alpha-germanium
functional: PBE
TO phonon at Γ: 272 cm⁻¹
LO phonon at Γ: 272 cm⁻¹
lab value: zone-centre TO phonon 303 cm⁻¹ (300 K), zone-centre LO phonon 298 cm⁻¹ (diamond, 290 K)

cubic lead fluoride
functional: r²SCAN0
TO phonon at Γ: 98.6 cm⁻¹
lab value: zone-centre TO phonon 102 cm⁻¹ (fluorite, 298 K)